Calculated properties

digallium pentatelluride (Ga2Te5) [I4/m], holes by r²SCAN + spin-orbit coupling (remark: The undoped crystal's own electrons and holes change the coefficient by 10 μV/K or more up to 10¹⁸ per cm³ at 900 K, and the second set's often at heavier doping and lower temperature too. Those values hang on the gap, and on giving electrons and holes the same relaxation time. r2SCAN usually makes a gap too narrow. HSE06 gives these bands a gap of 1.44 eV) => maximum PF/τ at 300 K 34 ×10¹⁰ W/(m K² s), maximum PF/τ at 600 K 56 ×10¹⁰ W/(m K² s), maximum PF/τ at 900 K 66 ×10¹⁰ W/(m K² s)
zinc-blende magnesium telluride, holes by r²SCAN + spin-orbit coupling => maximum PF/τ at 300 K 8.5 ×10¹⁰ W/(m K² s), maximum PF/τ at 600 K 26 ×10¹⁰ W/(m K² s), maximum PF/τ at 900 K 50 ×10¹⁰ W/(m K² s)
TlBa2SbO6 [Fm-3m], conduction electrons by r²SCAN + spin-orbit coupling (remark: The undoped crystal's own electrons and holes change the coefficient by 10 μV/K or more up to 10¹⁹ per cm³ at 600 K and up to 10¹⁹ at 900 K, and the second set's often at heavier doping and lower temperature too. Those values hang on the gap, and on giving electrons and holes the same relaxation time. r2SCAN usually makes a gap too narrow. HSE06 gives these bands a gap of 1.10 eV) => maximum PF/τ at 300 K 1.3 ×10¹⁰ W/(m K² s), maximum PF/τ at 600 K 3.5 ×10¹⁰ W/(m K² s), maximum PF/τ at 900 K 6.2 ×10¹⁰ W/(m K² s)
AgAl5Se8 [P-42m], conduction electrons by HSE06 + spin-orbit coupling => maximum PF/τ at 300 K 7.8 ×10¹⁰ W/(m K² s), maximum PF/τ at 600 K 28 ×10¹⁰ W/(m K² s), maximum PF/τ at 900 K 54 ×10¹⁰ W/(m K² s)
NbSiSb [P4/nmm], conduction electrons by r²SCAN + spin-orbit coupling (remark: The undoped crystal's own electrons and holes change the coefficient by 10 μV/K or more up to 10²¹ per cm³ at 300 K, up to 10²¹ at 600 K and up to 10²¹ at 900 K, and the second set's often at heavier doping and lower temperature too. Those values hang on the overlap, and on giving electrons and holes the same relaxation time. HSE06 gives these bands no gap) => maximum PF/τ at 300 K 0.70 ×10¹⁰ W/(m K² s), maximum PF/τ at 600 K 1.3 ×10¹⁰ W/(m K² s), maximum PF/τ at 900 K 1.7 ×10¹⁰ W/(m K² s)
Cu2CdGeTeSe3 [Cm], conduction electrons by r²SCAN + spin-orbit coupling (remark: The undoped crystal's own electrons and holes change the coefficient by 10 μV/K or more up to 10¹⁸ per cm³ at 600 K and up to 10¹⁹ at 900 K, and the second set's often at heavier doping and lower temperature too. Those values hang on the gap, and on giving electrons and holes the same relaxation time. r2SCAN usually makes a gap too narrow. HSE06 gives these bands a gap of 0.72 eV) => maximum PF/τ at 300 K 2.8 ×10¹⁰ W/(m K² s), maximum PF/τ at 600 K 9.7 ×10¹⁰ W/(m K² s), maximum PF/τ at 900 K 18 ×10¹⁰ W/(m K² s)
Na2SnGe2O6(OH)2 [P-1], conduction electrons by HSE06 + spin-orbit coupling => maximum PF/τ at 300 K 2.7 ×10¹⁰ W/(m K² s), maximum PF/τ at 600 K 7.2 ×10¹⁰ W/(m K² s), maximum PF/τ at 900 K 12 ×10¹⁰ W/(m K² s)
LiInGeO4 [Pnma], holes by HSE06 + spin-orbit coupling => maximum PF/τ at 300 K 13 ×10¹⁰ W/(m K² s), maximum PF/τ at 600 K 25 ×10¹⁰ W/(m K² s), maximum PF/τ at 900 K 27 ×10¹⁰ W/(m K² s)